Task: estimate the r2SCAN result for PdAu₅Bi₄ intermetallic [I4].
Answer: electrons per atom (filled shells, Pd 4d) 9.4, band centre from the Fermi level (filled shells, Pd 4d) -2.88 eV, electrons per atom (filled shells, Au 5d) 9.7, band centre from the Fermi level (filled shells, Au 5d) -4.57 eV, electrons per atom (filled shells, Bi 6s) 1.9 and band centre from the Fermi level (filled shells, Bi 6s) -11.03 eV